Computed values

At the r²SCAN level, Lu3Cu4Si4 (Immm) shows a reflectance dip wavelength of 520 nm and a minimum reflectance of the dip of 46 %.
At the r²SCAN+rVV10 level, LiBiBr₄ (#12) shows an atomic volume of 29.9 Å3/atom.